formula	space group	case	method	remark	result
C14H8CuN8	Cc	-	r2SCAN+rVV10	-	mean Bader basin volume (Cu) 10.3 Å³; mean Bader basin volume (C) 9.4 Å³; mean Bader basin volume (N) 17.5 Å³; mean Bader basin volume (H) 5.9 Å³
ordered Mg0.2Cd0.8S	I-4, tetragonal	magnesium-site vacancy (VMg), under the most favorable growth conditions for the defect	r2SCAN+rVV10 with HSE06 band edges	-	formation energy with Fermi level at valence band top (charge +4) 1.13 eV; formation energy with Fermi level at valence band top (charge +2) 1.18 eV; formation energy with Fermi level at valence band top (charge 0) 2.63 eV; formation energy with Fermi level at valence band top (charge -1) 3.50 eV; formation energy with Fermi level at valence band top (charge -2) 4.90 eV
GaMnBi2O6	P1, triclinic	-	r2SCAN+U	-	hole mass (at 8° from the normal to the ab plane) 0.79 m_e; hole mass (at 11° from a) 3.2 m_e; hole mass (at 8° from b) 4.1 m_e
Rh2RuScB	P4/mmm, tetragonal	-	r2SCAN	-	absorption of a small sphere in water (400 to 700 nm) 8.0 μm²/μm³; absorption of a small sphere in water (700 to 1350 nm) 5.6 μm²/μm³
WNaRbSe4	P21/m, monoclinic	-	r2SCAN+rVV10	-	field gradient Vzz (Rb) -1.74 ×10²¹ V/m²; field gradient's asymmetry (Rb) 0.67; quadrupole coupling size (Rb) 5.62 MHz; highest NQR line (Rb) 3.02 MHz; field gradient Vzz (Na) 0.48 ×10²¹ V/m²; field gradient's asymmetry (Na) 0.71
Al2SrTe4	P4/nbm, tetragonal	-	r2SCAN+rVV10	-	vibrational free energy (50 K) 26 meV/atom; vibrational free energy (100 K) 20 meV/atom; vibrational free energy (200 K) -5 meV/atom; vibrational free energy (298 K) -42 meV/atom; vibrational free energy (600 K) -196 meV/atom; vibrational free energy (1000 K) -460 meV/atom
Al5Cu2	I4/mmm, tetragonal	(101) slab, 8.3 Å slab	MACE-MPA-0 (machine-learned potential)	-	surface energy 1.06 J/m²
Sn2InSr	P4/mmm, tetragonal	-	r2SCAN	-	formation energy -0.34 eV per atom
C2H5KN3O3PS2	P-1	-	r2SCAN with spin–orbit coupling	-	valence spin splitting 0.00 meV; valence spin splitting coefficient α 0.00 eV Å; conduction spin splitting 0.00 meV; conduction spin splitting coefficient α 0.00 eV Å
honeycomb layered Na3SbCo2O6	-	(010) slab, 9.1 Å slab	PBEsol	-	surface ionization energy 3.24 eV
Pd2NiSn4	R-3m	+1.5% uniaxial strain along [1-100]	HSE06	-	computed band gap 0.00 eV
BaLa/a-SiO2	-	-	r2SCAN with HSE06 band edges	a learned potential made the glass; doubtful	hole barrier 6.55 eV
In0.75Ga0.25P/InAs on InP(110)	-	-	HSE06 with spin–orbit coupling	-	electron barrier from the first layer into the second -0.331 eV; hole barrier from the first layer into the second -0.556 eV; computed first layer's gap 1.262 eV; computed second layer's gap 0.375 eV
SnTeSe4	C2/m	-	rVV10	-	shear modulus (Hill average) 15.18 GPa; Young's modulus (Hill average) 39.52 GPa; Poisson's ratio (Hill average) 0.302
Ni5Sc4Y	P4/mmm, tetragonal	-	r2SCAN	-	states at the Fermi level per eV per atom of its element (Y 4d) 0.52; states at the Fermi level per eV per atom of its element (Sc 3d) 0.49; states at the Fermi level per eV per atom of its element (Ni 3d) 0.37
RhGeTe	Pbca, orthorhombic	tellurium-site vacancy (VTe), under the most favorable growth conditions for the defect	r2SCAN with HSE06 band edges	further charges may be stable	formation energy with Fermi level in mid gap 2.51 eV
FrAuUSe3	Cmcm	-	r2SCAN+rVV10	-	magnetisation 0.13 T
SnSb11	P3m1	-	r2SCAN+rVV10	-	states at the Fermi level 0.25 per eV per atom
LaAcInN3	P21/m	-	r2SCAN	-	mean Bader charge (La) 1.80 e; mean Bader charge (In) 1.32 e; mean Bader charge (Ac) 2.02 e; mean Bader charge (N) -1.71 e
HoDy2K3Se6	C2/m, monoclinic	-	r2SCAN+rVV10	-	nearest neighbours (Ho–Se) 2.86 Å; nearest neighbours (Dy–Se) 2.87 Å; nearest neighbours (K–Se) 3.26 Å
Mg2SrN2	P-3m1, trigonal	magnesium-site vacancy (VMg), under the most favorable growth conditions for the defect	r2SCAN with HSE06 band edges	-	formation energy with Fermi level at valence band top (charge +1) 3.28 eV; formation energy with Fermi level at valence band top (charge -1) 4.01 eV; formation energy with Fermi level at valence band top (charge -2) 4.95 eV
PtCs2P2	C2/c, monoclinic	-	r2SCAN	-	computed widest gap near the Fermi level 0.771 eV; computed gap between filled and empty levels 0.771 eV
Sn2PdRhLa	P21/m, monoclinic	-	r2SCAN	-	states at the Fermi level per eV per atom of its element (La 5d) 0.77; states at the Fermi level per eV per atom of its element (La 4f) 0.090; states at the Fermi level per eV per atom of its element (Rh 4d) 0.48; states at the Fermi level per eV per atom of its element (Pd 4d) 0.26; states at the Fermi level per eV per atom of its element (Sn 5s) 0.045; states at the Fermi level per eV per atom of its element (Sn 5p) 0.47
Co2CsCl7	P21/m, monoclinic	-	r2SCAN+U+rVV10	-	formation energy -1.05 eV per atom